Simulation summary

formula; space group; system; theory; result
ordered Zr0.5Ti1.5As; I4mm; -; DFT-r2SCAN; "ρ_calc 6.29 g/cc; E_hull (compound itself excluded from the hull) 19 meV/atom; density of states at the Fermi level 0.51 per eV per atom"
MgPd7Si2; I4/mmm; -; DFT-r2SCAN; B_0 161 GPa
AgNiF3; R-3; -; r2SCAN+U; T_CW 0.97 K
IrTeSe; P3m1; -; r2SCAN+rVV10; "CIE 1976 lightness 68; CIELAB red-green coordinate a* -2; b* value -6; C* (CIELAB color) 7"
DyNiAl; P-62m; -; DFT-r2SCAN; "bare conduction-electron plasma energy E_p 3.83 eV; minimum unscreened plasma energy over polarizations 2.91 eV; lowest bulk plasmon energy 15.01 eV; solar absorptance of an opaque sample 40 %; T_vis of a 10 nm film 22 %; width of the energy range where the principal components of Re ε differ in sign 0.00 eV"
CsCl-type TmCd; Pm-3m; -; r2SCAN+D3; "longitudinal sound velocity 3.46 km/s; shear-wave speed 1.88 km/s; Debye temperature (Θ_D) 211 K"
Cu2CdSiSeS3; P1; -; DFT-r2SCAN; cell volume per atom 20.0 A^3/atom
MgCuP; P-62m; (10-10) face, film 21.7 angstroms in thickness; DFT-r2SCAN; surface formation energy 1.12 J/m^2
CuZn7; P-6m2; -; r2SCAN+rVV10; B_0 111 GPa
NbOIBr2; C2; -; r2SCAN+rVV10; energy separation ΔE to the next valence band 0.07 eV
LaYV2O8; I-4m2; (110) face, terminated by 2 O over LaV, from the bulk band edges; DFT-r2SCAN; surface electron affinity (EA) 4.11 eV
YMnInSe3; P21/m; -; r2SCAN+rVV10; "n-type DOS effective mass 1.1 m_0; N_C (300 K) 2.9e+19 cm⁻³; ΔE to next CB (same spin) 0.02 eV; hole effective mass m_p* 0.90 m_0; valence-band density-of-states effective mass 0.89 m_0; effective density of states in the valence band at 300 K 2.1e+19 cm⁻³"